[r²SCAN] rhombohedral Sr3V2O8 (strontium orthovanadate) (R-3m, no. 166), (0001)-oriented surface, top layer Sr, then 3 O: shift of the outer Sr atoms toward the vacuum, relative to the slab midplane = -0.19 angstrom
[r²SCAN] YSn (Cmcm): reflectivity at 450 nm = 45 %, reflectivity at 550 nm = 43 %, reflectivity at 633 nm = 43 %, reflectivity at 650 nm = 42 %
[r²SCAN] orthorhombic HfRu2Si (Cmcm, no. 63): free-carrier plasma frequency = 3.11 eV, root mean square (RMS) electron velocity on the Fermi surface = 3.11 ×10⁵ m/s, ρλ = 17.1 ×10⁻¹⁶ Ω m², smallest principal plasma frequency = 2.80 eV, maximum Drude plasma frequency = 3.48 eV, ρ × λ (best axis) = 15.1 ×10⁻¹⁶ Ω m²
[r²SCAN] Sr2TiO(PO4)2 (Cc): maximum phonon frequency = 1181 cm-1, highest LO phonon frequency at Γ = 1181 cm-1, average phonon frequency = 449 cm-1, first-moment Debye temperature = 861 K, widest gap in the phonon density of states = 60 cm-1, energy of zero-point lattice vibrations = 83.5 meV atom⁻¹
[HSE12] C9H3Cl2NO2S (C2/c): theoretical band-gap energy = 4.05 eV
[r²SCAN] V6Mo5Ge (Immm): abs. cross section per particle volume (small sphere in water, 400–700 nm) = 9.3 μm²/μm³, abs. cross section per particle volume (small sphere in water, 700–1350 nm) = 3.1 μm²/μm³
[GGA-PBEsol] Ba2Au3Ga (Pmm2): average volume per atom = 27.0 Å3/atom
[r²SCAN] tetragonal ThPS (P4/nmm, no. 129), (001)-oriented surface, top layer S, then Th: work function φ = 3.78 eV
[r²SCAN] hexagonal TiSc3N2 (P63/mmc, no. 194), pressure: 6 GPa: average volume per atom = 14.2 Å3/atom
[HSE06 + SOC] MgZrN2 (I41/amd): intrinsic σ/τ at 900 K = 0.00040 ×10¹⁸ per Ω m s
[HSE06 + SOC] Sr2SnF8 (C2/m), holes: maximum PF/τ at 300 K = 17 ×10¹⁰ W/(m K² s), maximum PF/τ at 600 K = 18 ×10¹⁰ W/(m K² s), maximum PF/τ at 900 K = 19 ×10¹⁰ W/(m K² s)
[HSE06 + SOC] In0.375Al0.0625Ga0.5625As0.1875P0.0625Sb0.75/AlP0.125Sb0.875 heterojunction, strained to GaSb (110): Ec(AlP0.125Sb0.875) - Ec(In0.375Al0.0625Ga0.5625As0.1875P0.0625Sb0.75) = 0.611 eV, Ev(In0.375Al0.0625Ga0.5625As0.1875P0.0625Sb0.75) - Ev(AlP0.125Sb0.875) = 0.393 eV, theoretical band gap of In0.375Al0.0625Ga0.5625As0.1875P0.0625Sb0.75 = 0.441 eV, theoretical band gap of AlP0.125Sb0.875 = 1.445 eV
[GGA-PBEsol] AlGa4PAs4 (R3m): directional harmonic mean hole mass ⟨1/mh*⟩⁻¹ = 0.125 m0
[r²SCAN+U] trigonal PuRbCl6 (P-31c, no. 163): maximum sphere-projected spin moment = 3.29 Bohr magnetons, energy by which the best altermagnetic configuration is favored over the best non-altermagnetic one = -0.6 meV per magnetic atom
[r²SCAN with HSE06 band edges] monoclinic Zn3CaO4 (Cm, no. 8), Ca-site Li: number of unpaired spins in charge state +1 = 0.00, number of unpaired spins in charge state 0 = 1, number of unpaired spins in charge state -1 = 0.00
[r²SCAN] trigonal Ga3Ca3SbSi2O14 (P321, no. 150): percentage change in lattice constant a for a volume change of 1% = 0.40, linear strain along c (%) per 1% increase in volume = 0.21